Calculated properties

Calculations on cubic Li2MgAl (space group Fm-3m, No. 225) with PBE yield a total spin moment of 0.00 μB/formula unit. With HSE06, we obtain for Gd2CuO4 (space group I4/mmm) (remark: other calculations of this phase find no net moment) a total spin moment of 13.97 μB/formula unit.